First-principles data

Compound & Symmetry & Case & Method & Remark & Result \\
\hline
townendite (Na$_{8}$ZrSi$_{6}$O$_{18}$) & - & - & HSE06 & - & calculated smallest direct band-gap energy E$_{g}$,dir 6.31 eV; calculated E$_{gap}$ with SO coupling 6.29 eV \\
Ti2RhAl3 & P3m1 & - & LDA & doubtful: it includes the strain energy of another functional's geometry & formation energy from the elements -0.31 eV/atom \\
indium tin oxide (In$_{4}$Sn$_{3}$O$_{12}$) & P1 & (01$\bar{1}$) facet, 2 O termination above O, 2 O and InO, from the bulk band edges & HSE06 & - & CBM depth below vacuum 5.35 eV \\
tantalum niobium nitride (TaNbN$_{3}$) & R$\bar{3}$ & - & r2SCAN & - & net magnetic moment μ 0.00 μB/atom \\
beta-VO(PO4) & Pnma & at 600 K & r2SCAN & - & cubic-to-harmonic force ratio in percent at classical thermal displacements 19; % of heat-carrying phonon scattering from 4ph processes 20; coherences' conductivity κ$_{C}$ as a percentage of total lattice thermal conductivity 26 \\
Ta2Nb & C2/m & - & HSE06 & - & D(E) averaged from about 0.4 eV below to about 0.4 eV above E$_{F}$ 1.117 states/eV per atom \\
hafnium tin oxide (HfSnO$_{4}$) & Cmmm & - & r2SCAN & - & avg. Bader vol. (Hf) 9.9 Å^3; avg. Bader vol. (Sn) 10.0 Å^3; avg. Bader vol. (O) 13.6 Å^3 \\
tungsten(III) chloride (WCl$_{3}$) & P1 & - & r2SCAN+U+rVV10 & - & net magnetic moment μ 0.00 μB/atom \\